{"formula": "Pb2CdS3", "sg": "Immm", "xc": "DFT-PBEsol", "remark": "doubtful", "conduction-band effective mass [m0]": 0.19}
{"formula": "trigonal B7 Ir3 N7 Na2 Pt3 Te12 Tl1", "sg": "P3, #143", "xc": "r2SCAN+rVV10", "magnetization M [Bohr magnetons per atom]": 0.00}
{"formula": "rhombohedral In6 Mo1 O12 (0001)", "sg": "R-3, #148", "case": "against: water", "xc": "DFT (r2SCAN)", "surface ionization energy (IE) calculated with a semilocal XC functional [eV]": 7.21, "surface electron affinity (semilocal DFT) [eV]": 4.46}
{"formula": "tetragonal O1 Se1 Th1", "sg": "P4/nmm, #129", "case": "holes", "xc": "r2SCAN with spin–orbit coupling", "remark": "The undoped crystal's own electrons and holes change the coefficient by 10 μV/K or more up to 10¹⁸ per cm³ at 900 K, and the second set's often at heavier doping and lower temperature too. Those values hang on the gap, and on giving electrons and holes the same relaxation time. r2SCAN usually makes a gap too narrow. HSE06 gives these bands a gap of 1.36 eV", "peak thermoelectric power factor per relaxation time at 300 K [×10¹⁰ W/(m K² s)]": 4.7, "peak thermoelectric power factor per relaxation time at 600 K [×10¹⁰ W/(m K² s)]": 14, "peak thermoelectric power factor per relaxation time at 900 K [×10¹⁰ W/(m K² s)]": 24}
{"formula": "orthorhombic Ge1 In2 N4 Zn1", "sg": "Pmn21, #31", "xc": "the study of doping limits (r2SCAN+rVV10, against HSE06's band edges)", "p-type Fermi level limit above Ev [eV]": 1.35, "EC − EF at the n-type doping limit [eV]": -1.184}
{"formula": "monoclinic C2H6Zn", "sg": "P21/c, #14", "case": "P = 1 GPa", "xc": "PBEsol+D3(BJ)", "remark": "doubtful", "directionally averaged hole effective mass (harmonic mean) [m0]": 1.734}
{"formula": "wolframite-type NiMoO4", "case": "biaxially strained by +2% in the (010) plane, cell otherwise fixed", "xc": "MACE-MPA-0 (machine-learned potential)", "remark": "not the ground state", "lowest Γ-point phonon frequency excluding acoustic modes (imaginary reported as negative) [cm^-1]": 67.46}
{"formula": "orthorhombic Ba2 O1 S1", "sg": "Pmn21, #31", "xc": "DFT (r2SCAN)", "remark": "signs depend on the cell's orientation", "NLO coefficient d33 [pm/V]": -12.9, "NLO coefficient d31 [pm/V]": 4.07, "NLO coefficient d32 [pm/V]": 3.14}
{"formula": "rhombohedral Mg2 O6 W1 Zn1", "sg": "R3, #146", "xc": "DFT (r2SCAN)", "nearest-neighbour W–O distance [Å]": 1.84, "nearest-neighbour Zn–O distance [Å]": 1.92, "nearest-neighbour Mg–O distance [Å]": 2.04}
{"formula": "tetragonal Ru2 Si2 Th1", "sg": "I4/mmm, #139", "xc": "DFT (r2SCAN)", "phonon contribution to the Helmholtz free energy (T = 50 K) [meV per atom]": 42, "phonon contribution to the Helmholtz free energy (T = 100 K) [meV per atom]": 39, "phonon contribution to the Helmholtz free energy (T = 200 K) [meV per atom]": 24, "phonon contribution to the Helmholtz free energy (T = 298 K) [meV per atom]": -1, "phonon contribution to the Helmholtz free energy (T = 600 K) [meV per atom]": -117, "phonon contribution to the Helmholtz free energy (T = 1000 K) [meV per atom]": -330}
{"formula": "hexagonal Ir1 Rh1 Ta1", "sg": "P63/mmc, #194", "xc": "DFT (r2SCAN)", "formation energy [eV atom⁻¹]": -0.60}
{"formula": "triclinic Ag2 As1 Cu1 O4", "sg": "P1, #1", "xc": "a learned potential, harmonic, on a structure that the potential relaxed and DFT didn't", "lowest zone-center optical phonon frequency (MLIP, imaginary shown as negative) [cm^-1]": 63, "ML-potential frequency of the top Gamma-point phonon excluding the LO shift [cm^-1]": 868, "lowest phonon frequency at cell-doubling wavevectors from a machine-learning potential (negative if imaginary) [cm^-1]": 28, "frequency of the most unstable phonon mode with a machine-learned interatomic potential (negative, or 0 if all modes are stable) [cm^-1]": 0, "highest phonon wavenumber calculated with a machine-learning force field [cm^-1]": 901, "first moment of the normalised phonon DOS from a machine-learned potential [cm^-1]": 305}